Calculated properties

Rb2LiVCl6 (space group C2/m) by r²SCAN+U -> phonon cutoff frequency 359 cm^-1, average phonon frequency 150 cm^-1, Debye characteristic temperature from the first moment of the phonon spectrum 288 K, width of the largest phonon bandgap 0 cm^-1, zero-point energy 28.0 meV per atom, specific heat at constant volume at 298 K 0.533 J g⁻¹ K⁻¹